First-principles data

GaAlN2 (space group C2/m, monoclinic) was studied in PET-OMAD-S+D3(BJ) (machine-learned potential), where its unit cell volume equals 183.3 Å³ and its number of formula units Z equals 4.

Within r2SCAN+U, BaCoInO4 (space group P-1, triclinic) is found to have a cell volume (Z = 8) of 753.2 Å³.

Within SOGGA11, Na3In3Se2S4 (space group C2/m, monoclinic) is found to have a volume of the conventional unit cell of 556.1 Å³ and a number of formula units Z of 2.

Within HSE, GeSi7C8 (space group P63mc) is found to have a unit cell volume of 335.0 Å³, a number of formula units Z of 2 and a volume per atom of 10.47 Å³.

Within revPBE, MgCr2O4 (space group Cmcm) is found to have a cell volume V (28 atoms) of 272.2 Å³.

Sc2SbSe (space group Pmmn, orthorhombic) was studied in PET-OMAD-S (machine-learned potential), where its cell volume equals 180.6 Å³ and its number of atoms in the cell equals 8.

CeMgSn (space group Pnma) was studied in r²SCAN, where its cell volume V (Z = 4) equals 332.4 Å³ and its volume per atom equals 27.70 Å³.

W3MoSe8 (space group Pm, monoclinic) was studied in PBE+D3(BJ), where its volume of the conventional unit cell equals 244.2 Å³ and its number of formula units Z equals 1.

Within r²SCAN, CdZnAs4 (space group F222, orthorhombic) is found to have a unit-cell volume of 560.9 Å³, a number of formula units Z of 4 and a volume per atom of 23.37 Å³.

Within PET-OMat-S (machine-learned potential), RuCoPtAl3 (space group P4mm, tetragonal) is found to have a cell volume (Z = 1) of 79.77 Å³.

Within r²SCAN, Pt3Ni3Mg2 (space group Pmmm) is found to have a volume of the conventional unit cell (Z = 1) of 108.9 Å³ and a volume per atom of 13.61 Å³.

B2 GdMg was studied in GGA-PBE, where its volume of the unit cell equals 56.40 Å³ and its number of formula units Z equals 1.

PtHgPb4 (space group I422, tetragonal) was studied in rSCAN, where its unit cell volume equals 314.8 Å³ and its number of atoms in the cell equals 12.

SrMgCu2Si2 (space group P-3m1, trigonal) was studied in r2SCAN+rVV10, where its conventional cell volume equals 108.3 Å³ and its number of atoms in the cell equals 6.

CsCl-type barium telluride was studied in rVV10, where its cell volume (Z = 1) equals 77.02 Å³.

Cs2SrZn2Se3S (space group Cm, monoclinic) was studied in r²SCAN, where its unit cell volume (Z = 2) equals 552.3 Å³.

Within revPBE+D3, NdAlGe (space group I4_1md, tetragonal) is found to have a unit-cell volume of 257.2 Å³ and a number of formula units Z of 4.

GeSnO3 (space group Pm-3m, cubic) was studied in PW91, where its conventional cell volume (5 atoms) equals 66.42 Å³.

MgLuCu2 (space group Fm-3m, cubic) was studied in TM, where its cell volume V (Z = 4) equals 267.2 Å³.

Within GGA-PBEsol, ringwoodite (magnesium orthosilicate) is found to have a cell volume V (Z = 8) of 526.9 Å³.

Within r2SCAN+rVV10, Cs2CaEuBi2 (space group P-4m2, tetragonal) is found to have a conventional cell volume of 275.2 Å³ and a number of atoms in the cell of 6.

Within r²SCAN, RbBrF (space group I4/mmm) is found to have a volume of the unit cell of 320.4 Å³, a number of atoms in the cell of 12 and a volume per atom of 26.70 Å³.

Within r2SCAN+D4, Li2H2SeO5 (space group P2_1, monoclinic) is found to have a conventional cell volume (20 atoms) of 217.5 Å³ and a volume per atom of 10.88 Å³.

Within revPBE0, RbNa2As (space group Fm-3m, cubic) is found to have a unit cell volume (16 atoms) of 440.4 Å³.

SnSiGe2 (space group P3m1) was studied in GFN1-xTB (tight binding), where its cell volume equals 102.2 Å³, its number of atoms in the cell equals 4 and its volume per atom equals 25.54 Å³.

CuPt-ordered GaAlAs2 (space group R3m) was studied in PET-OMat-S (machine-learned potential), where its unit cell volume (hexagonal axes, 12 atoms) equals 284.1 Å³.

BaCuAuF6 (space group C2) was studied in SevenNet-0 (machine-learned potential), where its volume of the conventional unit cell (18 atoms) equals 304.2 Å³ and its volume per atom equals 16.90 Å³.

Within HSE, Ba2IrN6 (space group Fm-3m, cubic) is found to have a unit cell volume (Z = 4) of 539.8 Å³.

Cd3S2Se (space group P-3m1, trigonal) was studied in GGA-PBEsol, where its unit cell volume (Z = 1) equals 123.7 Å³.

Within GGA-PBEsol, SiZrO4 (space group R-3m, rhombohedral) is found to have a unit cell volume (hexagonal axes, Z = 3) of 167.9 Å³.

Within r2SCAN+U, CeNdO2Cl2 (space group P4mm, tetragonal) is found to have a volume of the unit cell of 113.2 Å³, a number of atoms in the cell of 6 and a volume per atom of 18.86 Å³.

Within r²SCAN, CaPd2Au (space group P4/mmm) is found to have a unit cell volume (Z = 1) of 70.56 Å³.